Computed values

According to r2SCAN+rVV10, trigonal Ca4Ta2O9 (P-3c1, no. 165) has a density of 5.54 g/cm³, an energy above competing phases of 23 meV/atom and a cohesive energy of 6.78 eV/atom.
According to DFT-r2SCAN, trigonal NaHf4Al4C7 (P-3m1, no. 164) has a density of 7.80 g/cm³, a cohesive energy of 6.50 eV/atom and a states at Fermi level of 0.052 per eV per atom.